Computed values

[GGA-PBEsol] diindium trioxide (C2/m) (remark: doubtful): ε∞ (isotropic average) = 5.258, n∞ (orientational average) = 2.293 [lab value: In2O3 (Ia-3): electronic permittivity 4.08 (single crystal), refractive index 1.958]